Simulation summary

We ran isotropic Eliashberg theory in PBEsol on rhombohedral Fr₂Rb₂Se in R-3m, #166 and found that its superconducting temperature by isotropic Eliashberg theory is 0.0 K.
When trigonal NaSc₂O₃ in P-3m1, #164 (spin-orbit: if heavy) is calculated with isotropic Eliashberg theory in r2SCAN, the superconducting temperature by isotropic Eliashberg theory is 12.5 K.
We ran isotropic Eliashberg theory in r2SCAN on tetragonal ZrNb₂N in P4/nmm, #129 and found that its superconducting temperature by isotropic Eliashberg theory is 11.1 K.